Simulation summary

zuktamrurite (FeP2)
functional: DFT-PBEsol
unit cell volume: 73.79 Å³
number of formula units Z: 2
volume per atom: 12.30 Å³

TiCrC2 (P63/mmc)
functional: DFT (r2SCAN)
unit cell volume: 75.68 Å³
number of atoms in the cell: 8

IrMg3 (No. 62)
functional: DFT (r2SCAN)
unit cell volume (16 atoms): 302.2 Å³

CoMgNiZr (No. 216)
functional: DFT (r2SCAN)
unit cell volume (Z = 4): 241.4 Å³

B1 NZr
functional: DFT (r2SCAN)
unit cell volume (Z = 4): 96.44 Å³

LiMn2Ni9 (P4/mmm)
functional: DFT (r2SCAN)
unit cell volume: 131.3 Å³
number of formula units Z: 1

GeNaSb (No. 186)
functional: DFT (LDA)
unit cell volume: 159.8 Å³
number of atoms in the cell: 6
volume per atom: 26.64 Å³

B4Cs3Na9O12 (No. 8)
functional: DFT (r2SCAN)
unit cell volume: 783.4 Å³
number of formula units Z: 2
volume per atom: 13.99 Å³

AlInPSb (No. 160)
functional: PET-MAD-S 1.6 (machine-learned potential)
unit cell volume (hexagonal axes, 12 atoms): 326.2 Å³
volume per atom: 27.18 Å³

BaMn6Fe2Ga2As2 (I4/mmm)
functional: DFT (r2SCAN)
unit cell volume (26 atoms): 438.6 Å³

Al4Hf6NbTa (No. 12)
functional: DFT-PBEsol
unit cell volume (24 atoms): 446.6 Å³

AsSbScY (No. 160)
functional: hybrid DFT (HSE06)
unit cell volume (hexagonal axes, 12 atoms): 297.9 Å³

AsSe4Tl3 (No. 62)
functional: DFT (r2SCAN)
unit cell volume (Z = 4): 997.4 Å³

Al2MoTi (No. 44)
functional: BEEF-vdW
unit cell volume (Z = 2): 125.7 Å³

KNiS4V (No. 136)
functional: r2SCAN+U+rVV10
unit cell volume: 682.6 Å³
number of atoms in the cell: 28

PbSeSnTe (No. 123)
functional: DFT-PBEsol
unit cell volume: 119.7 Å³
number of atoms in the cell: 4
volume per atom: 29.91 Å³

EuGa2Zn (No. 63)
functional: DFT-PBEsol
unit cell volume (16 atoms): 306.4 Å³

FeHZr (No. 51)
functional: hybrid DFT (HSE06)
remark: doubtful: the cells may be in different spin or electronic states, so their differences needn't come from the stated change
unit cell volume: 73.82 Å³
number of atoms in the cell: 6

BaMg2Pb2 (P4/nmm)
functional: PET-OMat-S (machine-learned potential)
unit cell volume (Z = 2): 313.6 Å³
volume per atom: 31.36 Å³

Ag2S4SiZn (No. 121)
functional: vdW-DF2
unit cell volume (16 atoms): 368.5 Å³

YAsO4 (P21/c)
functional: rSCAN
unit cell volume (12 atoms): 131.4 Å³

AlB2Ir2 (No. 139)
functional: DFT-PBE
unit cell volume (10 atoms): 114.6 Å³
volume per atom: 11.46 Å³

Mg4SSe2Te (No. 115)
functional: PET-MAD-S 1.6 (machine-learned potential)
unit cell volume: 216.4 Å³
number of formula units Z: 1

InLiTe2 (No. 23)
functional: r2SCAN+rVV10
unit cell volume (16 atoms): 502.7 Å³

O1-NiO2 (No. 164)
functional: r2SCAN+rVV10
unit cell volume (3 atoms): 28.83 Å³

CdCl2-type NiI2 (R-3m)
functional: DFT (LDA)
unit cell volume (hexagonal axes, 9 atoms): 226.0 Å³
volume per atom: 25.11 Å³

Na3O4V (No. 121)
functional: DFT-PBEsol
unit cell volume (16 atoms): 237.5 Å³

ZrSeF2 (P-1)
functional: r2SCAN+rVV10
unit cell volume: 830.4 Å³
number of formula units Z: 12

AuCoPSr (No. 129)
functional: DFT (r2SCAN)
unit cell volume (8 atoms): 158.2 Å³
volume per atom: 19.78 Å³

Mg2O3Zn (No. 71)
functional: MS-PBEl
unit cell volume (Z = 2): 129.7 Å³
volume per atom: 10.81 Å³

calcite CaCO3 (R-3c)
functional: hybrid DFT (HSE06)
unit cell volume (hexagonal axes): 371.7 Å³
number of formula units Z: 6

NiPtPd4Au2 (I4/mmm)
functional: DFT-PBEsol
unit cell volume: 236.0 Å³
number of atoms in the cell: 16
volume per atom: 14.75 Å³